Computed values

Rb<sub>2</sub>SeI<sub>6</sub> (Fm-3m) by LDA -> Poisson's ratio ν<sub>H</sub> in the Hill approximation 0.369, polycrystalline longitudinal elastic wave velocity v<sub>l</sub> 2.631 km/s, v<sub>t</sub> (polycrystal) 1.200 km/s, Debye temperature Θ<sub>D</sub> from the average sound velocity 121.7 K
CoPtFe (Imm2) by GGA-PBEsol -> Poisson's ratio ν<sub>H</sub> in the Hill approximation 0.336, polycrystalline longitudinal elastic wave velocity v<sub>l</sub> 4.984 km/s, v<sub>t</sub> (polycrystal) 2.480 km/s, Debye temperature Θ<sub>D</sub> from the average sound velocity 357.4 K